Computed values

1. Au2SnF8 (P-1): r2SCAN+rVV10 Cv (T = 50 K) 63 J/(mol K), Cv (T = 100 K) 128 J/(mol K), Cv (T = 200 K) 197 J/(mol K), Cv (T = 298 K) 230 J/(mol K), Cv (T = 600 K) 261 J/(mol K), Cv (T = 1000 K) 270 J/(mol K)
2. monoclinic Hf2Zr3Fe2 intermetallic (C2/m, No. 12): r2SCAN ΔE_hull 126 meV atom⁻¹, cohesive energy (E_coh) 5.59 eV per atom, total density of states (TDOS) at EF 1.01 per eV per atom, γ_band 16.66 mJ/(mol K²), density 9.09 g/cc, ΔHf (incl. SOC) 0.000 eV per atom
3. amorphous In60Ga35Sn5 oxide: r2SCAN+rVV10 (remark: a learned potential made the glass) vibrational entropy (300 K) 2.56 k_B per atom, ZPVE 64.1 meV atom⁻¹
4. hexagonal barium palladium gold antimonide (Ba2PdAuSb2) (P-6m2, No. 187): r2SCAN+rVV10 ΔE_hull 0.0 meV atom⁻¹, cohesive energy (E_coh) 4.10 eV per atom, total density of states (TDOS) at EF 0.22 per eV per atom, γ_band 3.06 mJ/(mol K²), density 7.52 g/cc, ΔHf (incl. SOC) -1.046 eV per atom
5. M'-fergusonite holmium tantalate (HoTaO4): r2SCAN S_vib at 50 K 8.4 J/(mol K), S_vib at 100 K 31.2 J/(mol K), S_vib at 200 K 79.2 J/(mol K), S_vib at 298 K 120.0 J/(mol K), S_vib at 600 K 209.4 J/(mol K), S_vib at 1000 K 282.0 J/(mol K)
6. tetragonal La2PdCu3Zn4 intermetallic (P-4m2, No. 115): r2SCAN ΔE_hull 67 meV atom⁻¹, cohesive energy (E_coh) 3.29 eV per atom, total density of states (TDOS) at EF 0.63 per eV per atom, γ_band 14.9 mJ/(mol K²), density 7.53 g/cc
7. rhombohedral SrPd4In2Ga intermetallic (R-3m, No. 166): r2SCAN ΔE_hull 93 meV atom⁻¹, cohesive energy (E_coh) 3.85 eV per atom, total density of states (TDOS) at EF 0.43 per eV per atom, γ_band 8.08 mJ/(mol K²), density 8.44 g/cc
8. Sc3CSb (Cmmm): r2SCAN ΔE_hull 17 meV atom⁻¹, cohesive energy (E_coh) 5.33 eV per atom, total density of states (TDOS) at EF 0.50 per eV per atom, γ_band 5.90 mJ/(mol K²), density 4.72 g/cc, ΔHf (incl. SOC) -0.877 eV per atom
9. tetragonal MgAgIn2 intermetallic (I4/mmm, No. 139): r2SCAN ΔE_hull 24 meV atom⁻¹, cohesive energy (E_coh) 2.44 eV per atom, total density of states (TDOS) at EF 0.30 per eV per atom, γ_band 2.88 mJ/(mol K²), density 6.96 g/cc
10. chalcopyrite copper gallium sulfide (CuGaS2): PBEsol average linear CTE at room temperature 7.520 10⁻⁶/K, Grüneisen parameter at room temperature 0.968, Cp(300 K) 90.12 J/(mol K), absolute entropy at 298.15 K 117.52 J/(mol K); vs expt.: linear thermal expansion coefficient = 7.7 10⁻⁶/K, heat capacity = 89.2 J/(mol K) (single crystal)
11. cubic RuSn intermetallic (Pm-3m, No. 221): PBEsol+DMFT electronic heat capacity coefficient 0.976 mJ/(mol K²)
12. triclinic Ir1 O9 P3 (P-1, No. 2): r2SCAN Cv (T = 50 K) 29 J/(mol K), Cv (T = 100 K) 74 J/(mol K), Cv (T = 200 K) 148 J/(mol K), Cv (T = 298 K) 198 J/(mol K), Cv (T = 600 K) 273 J/(mol K), Cv (T = 1000 K) 303 J/(mol K)